Computed values

1. (111)-oriented Ag3Ge2Si3P6 surface [I-43m]: r2SCAN meta-GGA (remark: may be polar) γ_surf 1.1 J/m²
2. Ir2Ni [Immm], (010) surface, 12.9 Å film: MACE-MPA-0 (machine-learned potential) γ_surf 2.6 J/m²
3. ZnSnN2 [P3m1], (20-21) surface: r2SCAN meta-GGA γ_surf 1.3 J/m²
4. (211)-oriented Fe8Al surface [I4/mmm]: r2SCAN meta-GGA γ_surf 2.5 J/m²
5. (001)-oriented Ir2Rh surface [I4_1/amd], 11.4 Å film: HSE06 hybrid DFT (remark: doubtful: it includes the strain energy of another functional's geometry) γ_surf 3.0 J/m²
6. (100)-oriented molybdenum disilicide surface [Pnma], Si termination above Si and 2 Mo: r2SCAN meta-GGA γ_surf 2.5 J/m²
7. TiNb3Ni12 [Pmm2], (001) surface, no spin: r2SCAN meta-GGA γ_surf 2.4 J/m²
8. (10-10)-oriented Na3TaNb2O6 surface [P6_3/mmc]: r2SCAN meta-GGA γ_surf 1.6 J/m²
9. (22-1)-oriented Ga5As3Te3 surface [Cm]: r2SCAN+rVV10 γ_surf 0.7 J/m²
10. IrCo [Pnma], (100) surface, 9.1 Å film: r2SCAN meta-GGA γ_surf 2.4 J/m²
11. (100)-oriented epsilon-Ag3Sn surface [Pmmn]: RPBE γ_surf 0.4 J/m²
12. (100)-oriented antimony arsenide surface [C2/m]: r2SCAN+D4 γ_surf 0.2 J/m²
13. (100)-oriented CaPdF4 surface [I4/mcm], 2 F termination above CaPd: r2SCAN meta-GGA γ_surf 0.5 J/m²
14. (332)-oriented dicobalt boride surface [I4/mcm]: r2SCAN meta-GGA γ_surf 2.8 J/m²
15. (112)-oriented Zr4CuP surface [P4/mcc]: r2SCAN meta-GGA γ_surf 1.8 J/m²
16. (20-1)-oriented YBi22MoAs8Te24 surface [Cm]: r2SCAN+rVV10 (remark: may be polar) γ_surf 0.4 J/m²
17. (100)-oriented HfSn2O4 surface [P4_2/mbc]: r2SCAN+rVV10 γ_surf 0.5 J/m²
18. Ba5Ga4Se10 [C2], (010) surface: r2SCAN meta-GGA γ_surf 0.4 J/m²
19. Ca3(PO4)2 [R-3m], (01-15) surface: r2SCAN meta-GGA γ_surf 0.8 J/m²
20. (100)-oriented La5IrPb2 surface [Pbam]: r2SCAN+rVV10 γ_surf 0.9 J/m²
21. (01-12)-oriented hexagonal Sb2Te surface: r2SCAN+D4 γ_surf 0.4 J/m²
22. Ca8NiPt7F48 [R-3], (01-12) surface, no spin: r2SCAN meta-GGA γ_surf 0.4 J/m²
23. (111)-oriented tantalum diarsenide surface [C2/m]: r2SCAN+rVV10 γ_surf 1.6 J/m²
24. Ni2HfSb [P63/mmc], (20-21) surface, no spin: r2SCAN meta-GGA (remark: perhaps lowered by a distortion) γ_surf 0.8 J/m²